Computed values

r²SCAN predicts that the (110) facet of Sc$_{2}$S (P4/nmm, no. 129) (10.2 Å slab) has a workfunction of 3.08 eV.
r²SCAN gives the (210) facet of YRhGa (Pnma, no. 62) a workfunction of 3.62 eV.
r²SCAN gives the (010) facet of Zr$_{3}$AlC (Cmcm, no. 63) (outermost layer a half-occupied layer of Al, subsurface 2 Zr) a workfunction of 3.82 eV.
r²SCAN predicts that the (111) facet of VW$_{2}$Al (Ama2, no. 40) (outermost layer a half-occupied layer of Al, subsurface VW) has a workfunction of 4.53 eV.
r²SCAN predicts that the (311) surface of ScRu2Al (Fm-3m) has a workfunction of 3.56 eV.
r²SCAN predicts that the (10$\bar{1}$0) facet of Zr$_{6}$MnTe$_{2}$ (P$\bar{6}$2m, no. 189) has a workfunction of 3.51 eV.
r²SCAN gives the (10$\bar{1}$0) facet of ReB2-type MnB$_{2}$ a workfunction of 4.13 eV. Experimentally, MnB2 (P6/mmm) has a work function of 4.14 eV (probably effective work function, thermionic emission).
r²SCAN gives the (210) facet of Heusler Co$_{2}$MnSb (Fm$\bar{3}$m, no. 225) a workfunction of 4.12 eV.
r²SCAN+rVV10 predicts that the (10$\bar{1}$3) facet of Sc$_{3}$N$_{2}$S (P$\bar{3}$m1, no. 164) has a workfunction of 3.00 eV.
r²SCAN predicts that the (101) facet of Y$_{3}$Pd$_{2}$Zn$_{9}$ (Immm, no. 71) has a workfunction of 3.61 eV.
r²SCAN+rVV10 gives the (001) Ag2CuSnSe4 surface (I-4, tetragonal) (outermost layer half a plane of Se, subsurface AgSn) a workfunction of 5.81 eV.
r²SCAN predicts that the (0001) facet of Ti$_{5}$Si (R32, no. 155) (outermost layer 3 Ti, subsurface Ti) has a workfunction of 4.49 eV.